DFT results

Calculations on Cd3Te2S in P3m1 with r2SCAN+rVV10 yield a vibrational entropy at 50 K of 57.0 J/(mol K), a vibrational entropy at 100 K of 121.2 J/(mol K), a vibrational entropy at 200 K of 209.4 J/(mol K), a vibrational entropy at 298 K of 265.8 J/(mol K), a vibrational entropy at 600 K of 368.4 J/(mol K) and a vibrational entropy at 1000 K of 444.6 J/(mol K). Calculations on Tl3VSe4 in I-43m with r2SCAN+rVV10 yield a vibrational entropy at 50 K of 112.8 J/(mol K), a vibrational entropy at 100 K of 209.6 J/(mol K), a vibrational entropy at 200 K of 328.0 J/(mol K), a vibrational entropy at 298 K of 403.2 J/(mol K), a vibrational entropy at 600 K of 539.2 J/(mol K) and a vibrational entropy at 1000 K of 640.0 J/(mol K). With r2SCAN, we obtain for MgGaAlO4 in P4122 a vibrational entropy at 50 K of 2.1 J/(mol K), a vibrational entropy at 100 K of 12.6 J/(mol K), a vibrational entropy at 200 K of 51.8 J/(mol K), a vibrational entropy at 298 K of 93.1 J/(mol K), a vibrational entropy at 600 K of 192.5 J/(mol K) and a vibrational entropy at 1000 K of 276.5 J/(mol K). With r2SCAN, we obtain for Sb3O4F in P21/c, No. 14 a vibrational entropy at 50 K of 29.6 J/(mol K), a vibrational entropy at 100 K of 75.2 J/(mol K), a vibrational entropy at 200 K of 152.0 J/(mol K), a vibrational entropy at 298 K of 212.0 J/(mol K), a vibrational entropy at 600 K of 336.0 J/(mol K) and a vibrational entropy at 1000 K of 434.4 J/(mol K). With r2SCAN, we obtain for trigonal Rb2GeF6 a vibrational entropy at 50 K of 36.9 J/(mol K), a vibrational entropy at 100 K of 96.3 J/(mol K), a vibrational entropy at 200 K of 190.8 J/(mol K), a vibrational entropy at 298 K of 261.9 J/(mol K), a vibrational entropy at 600 K of 404.1 J/(mol K) and a vibrational entropy at 1000 K of 515.7 J/(mol K). Calculations on rhombohedral β-CuSCN with r2SCAN yield a vibrational entropy at 50 K of 12.8 J/(mol K), a vibrational entropy at 100 K of 35.6 J/(mol K), a vibrational entropy at 200 K of 74.4 J/(mol K), a vibrational entropy at 298 K of 103.6 J/(mol K), a vibrational entropy at 600 K of 162.0 J/(mol K) and a vibrational entropy at 1000 K of 208.4 J/(mol K). Calculations on ZnAlCrS4 in Imma, No. 74 with r2SCAN yield a vibrational entropy at 50 K of 8.4 J/(mol K), a vibrational entropy at 100 K of 37.8 J/(mol K), a vibrational entropy at 200 K of 108.5 J/(mol K), a vibrational entropy at 298 K of 165.2 J/(mol K), a vibrational entropy at 600 K of 278.6 J/(mol K) and a vibrational entropy at 1000 K of 365.4 J/(mol K). With r2SCAN+U, we obtain for eldfellite-type NaV(SO4)2 a vibrational entropy at 50 K of 17 J/(mol K), a vibrational entropy at 100 K of 59 J/(mol K), a vibrational entropy at 200 K of 142 J/(mol K), a vibrational entropy at 298 K of 211 J/(mol K), a vibrational entropy at 600 K of 371 J/(mol K) and a vibrational entropy at 1000 K of 509 J/(mol K). With r2SCAN, we obtain for Hf2TiNi2Rh2As4 in Pm, No. 6 a vibrational entropy at 50 K of 32 J/(mol K), a vibrational entropy at 100 K of 118 J/(mol K), a vibrational entropy at 200 K of 264 J/(mol K), a vibrational entropy at 298 K of 363 J/(mol K), a vibrational entropy at 600 K of 549 J/(mol K) and a vibrational entropy at 1000 K of 688 J/(mol K). With r2SCAN, we obtain for Sc2OSe2 in C2/m, No. 12 a vibrational entropy at 50 K of 11.5 J/(mol K), a vibrational entropy at 100 K of 43.0 J/(mol K), a vibrational entropy at 200 K of 100.5 J/(mol K), a vibrational entropy at 298 K of 142.0 J/(mol K), a vibrational entropy at 600 K of 223.5 J/(mol K) and a vibrational entropy at 1000 K of 286.0 J/(mol K). With r2SCAN, we obtain for ordered Sn0.125Ge0.875 in P-43m, No. 215 a vibrational entropy at 50 K of 3.8 J/(mol K), a vibrational entropy at 100 K of 11.3 J/(mol K), a vibrational entropy at 200 K of 24.1 J/(mol K), a vibrational entropy at 298 K of 33.0 J/(mol K), a vibrational entropy at 600 K of 49.8 J/(mol K) and a vibrational entropy at 1000 K of 62.4 J/(mol K). Calculations on La2Ag2O2SeS in P4mm, No. 99 with r2SCAN yield a vibrational entropy at 50 K of 43.2 J/(mol K), a vibrational entropy at 100 K of 110.4 J/(mol K), a vibrational entropy at 200 K of 212.0 J/(mol K), a vibrational entropy at 298 K of 282.4 J/(mol K), a vibrational entropy at 600 K of 415.2 J/(mol K) and a vibrational entropy at 1000 K of 516.0 J/(mol K).